r2SCAN predicts that hexagonal ScIr₂ (space group P6₃/mmc, hexagonal) has a states at the Fermi level of 0.34 per eV per atom.

r2SCAN predicts that the (001) surface of Hf2Pt2InSb (space group I-42d) (ending in half a plane of Pt over Hf2InSb) has an outer atoms move out from slab middle (Pt) of -0.37 Å.

r2SCAN+rVV10 predicts that the Co_B defect in monoclinic Tl₃BS₃ (space group P2₁/m, monoclinic) (1 in 4) has a substitution energy of 1.46 eV.

r2SCAN+rVV10 with HSE06 band edges gives Si on P's site in Ba2GeP2 (space group P21/c) (site 4e at 0.24 0.1 0.67) an emission width at 300 K (hole capture at charge -1) of 0.21 eV.

r2SCAN gives schiavinatoite (NbBO₄) (temperature: 300) a lattice thermal conductivity in its best direction at 300 K by the Boltzmann equation in r2SCAN of 46.20 W/(m K), a mean lattice thermal conductivity with one isotope of each element at 300 K by the Boltzmann equation in r2SCAN of 38.58 W/(m K), a share of the heat-carrying phonons' scattering that is by four-phonon collisions at 300 K by the Boltzmann equation in r2SCAN of 2.4 %, a free path beyond which half of the heat is carried at 300 K by the Boltzmann equation in r2SCAN of 109.2 nm, a lattice thermal conductivity along a at 300 K by the Boltzmann equation in r2SCAN of 34.50 W/(m K) and a lattice thermal conductivity along b at 300 K by the Boltzmann equation in r2SCAN of 34.50 W/(m K).

r2SCAN with hybrid band edges predicts that a film of La₀.₉Ti₀.₁O₁.₅₅ on 4H-SiC (remark: a learned potential made the glass) has a hole barrier of 1.935 eV.

r2SCAN predicts that orthorhombic Na₂SnBr₄ (space group Cmmm, orthorhombic) has a lattice constant a of 8.415 Å, a lattice constant b of 12.10 Å, a lattice constant c of 4.275 Å, a density of 3.696 g/cm³ and a mean distance to the nearest neighbour of 2.990 Å.

r2SCAN predicts that monoclinic LaWBO₆ (space group P2₁, monoclinic) has an energy above hull of 3 meV/atom, a cohesive energy of 6.81 eV/atom, a density of 6.18 g/cm³ and a formation energy with spin-orbit coupling of -2.905 eV/atom.

r2SCAN gives tetragonal Zr₂Pt₂AlBi (space group I-42d, tetragonal) an electron Frohlich coupling of 0.257, an electron polaron binding of 6.2 meV, an electron polaron mass of 0.81 m_e, a hole Frohlich coupling of 0.422 and a hole polaron binding of 10 meV.

r2SCAN gives rhombohedral SbAs (space group R3m, rhombohedral) a net moment of 0.00 μB per atom.

r2SCAN with HSE06 band edges predicts that Y on In's site in bixbyite In2O3 (space group Ia-3) (site 24d at 0.28 0 0.25, in the growth that favours it most) (remark: further charges may be stable) has a formation energy with Fermi level at valence band top (charge 0) of 0.25 eV.

r2SCAN gives orthorhombic PbGaO(BO₃) (space group Pnma, orthorhombic) a nearest neighbours (B–O) of 1.38 Å, a nearest neighbours (Ga–O) of 1.89 Å and a nearest neighbours (Pb–O) of 2.34 Å.

r2SCAN gives orthorhombic Pd₉Te (space group Cmmm, orthorhombic) a density of 11.58 g/cm³, an energy above competing phases of 39 meV/atom, a cohesive energy of 4.00 eV/atom and a states at Fermi level of 1.19 per eV per atom.

rVV10 predicts that monoclinic TiVS₃Se (space group Pm, monoclinic) has a bulk modulus of 41 GPa.

r2SCAN predicts that monoclinic OsSbS (space group P2₁/c, monoclinic) has a mean on site force constant (Os) of 333 N/m, a mean on site force constant (Sb) of 221 N/m and a mean on site force constant (S) of 229 N/m.

r2SCAN gives Sc5PdZn4 (space group P4/mmm) a unscreened plasma energy of free electrons of 4.36 eV, a least unscreened plasma energy over polarisations of 3.81 eV, a lowest plasmon of 12.93 eV, a plasmonic quality −ε1/ε2 at 633 nm of 0.05, a sunlight absorbed by an opaque piece of 47 % and a daylight through a 10 nm film of 34 %.

r2SCAN+rVV10 predicts that monoclinic La₆IrSe₃S₂ (space group C2/m, monoclinic) has a permittivity at 633 nm (ε1) of 0.80 and a permittivity at 633 nm (ε2) of 3.0.

r2SCAN + SOC gives tetragonal Fe₄Pd₄Pt (space group I4/mmm, tetragonal) a spin magnetisation of 1.35 T.

r2SCAN predicts that Hf9W4Ni (space group P63/mmc) has a states at Fermi level with spin-orbit coupling of 0.89 per eV per atom and a cohesive energy with spin-orbit coupling of 6.52 eV/atom.

r2SCAN+rVV10 gives tetragonal In₃Te₂Se (space group I4/mmm, tetragonal) a states at Fermi level with spin-orbit coupling of 0.47 per eV per atom.

r2SCAN+U predicts that cubic Ba₂NiTaO₆ (space group Fm-3m, cubic) has a log moment slope with log volume of 2.10 and a hydrostatic bulk modulus of 138 GPa.

r2SCAN predicts that triclinic LaSe₂F (space group P-1, triclinic) has a field gradient Vzz (La) of 8.53 ×10²¹ V/m², a field gradient's asymmetry (La) of 0.36, a quadrupole coupling size (La) of 42.5 MHz, a highest NQR line (La) of 8.99 MHz, a field gradient Vzz (F) of -3.68 ×10²¹ V/m² and a field gradient's asymmetry (F) of 0.15.

r2SCAN+D3(BJ)-ATM gives the (100) face of tetragonal ordered Mg₀.₅Zn₀.₅O (space group P-4m2, tetragonal) (11.3 Å film) a surface ionization energy of 5.75 eV.

r2SCAN+D3(BJ) predicts that orthorhombic TeO₂ (space group Pmc2₁, orthorhombic) has a density of 5.767 g/cm³, a mean distance to the nearest neighbour of 1.876 Å, a lattice constant a of 5.344 Å, a lattice constant c of 7.820 Å and a mean distance from Te to its 3 nearest neighbours of 1.909 Å. When TeO2 (phase not stated) is measured, the density is 5.91 g/cm³ (one of two forms listed, form not named).

r2SCAN+rVV10 shifted to the HSE06 gap predicts that monoclinic K₂Na₃GaBr₆ (space group C2/m, monoclinic) has an onset of direct absorption at 1 per μm of 4.29 eV, a calculated onset above band gap of 0.07 eV, an onset of direct absorption at 10 per μm of 4.66 eV, a direct absorption at 589 nm of 0.00 per μm and an efficiency of an ideal solar cell 0.5 μm thick by direct absorption of 0.0 %.

r2SCAN predicts that the 99Ru Mössbauer spectrum of tetragonal ZrRu₄Sn₃ (space group I4/mmm, tetragonal) has an isomer shift against Ru metal (Ru) of -0.67 mm/s, a quadrupole coupling (Ru) of 0.07 mm/s, a field gradient Vzz (Ru) of 0.91 ×10²¹ V/m² and a field gradient's asymmetry (Ru) of 0.46.

r2SCAN+U gives monoclinic NaSmCoWO₆ (space group P2₁, monoclinic) a distance to the next valence band of its spin of 0.00 eV.

PET-MAD-S 1.6 (machine-learned potential) gives tetragonal ordered TaHfGe₀.₅Si₀.₅ (space group P4mm, tetragonal) a lowest optical phonon at the zone centre (negative if imaginary) of 62.06 cm⁻¹.

r2SCAN gives Sc3Pd3Ge2Si (space group P-62m) an electrons per atom (filled shells, Sc 3d) of 1.8, a band centre from the Fermi level (filled shells, Sc 3d) of -2.18 eV, an electrons per atom (filled shells, Pd 4d) of 9.2, a band centre from the Fermi level (filled shells, Pd 4d) of -3.76 eV, an electrons per atom (filled shells, Ge 4s) of 1.4 and a band centre from the Fermi level (filled shells, Ge 4s) of -9.05 eV.

MS0 predicts that MgScIrSn (space group F-43m) has a hole mass (harmonic mean over directions) of 0.393 m_e.

r2SCAN predicts that cubic NiGe₂ (space group Fm-3m, cubic) has a lowest optical phonon at the zone centre (negative if imaginary) of 180.8 cm⁻¹.

r2SCAN+U gives monoclinic NaMnP₂O₇ (space group P2₁, monoclinic) a site moments (Mn) of 3.39 μB.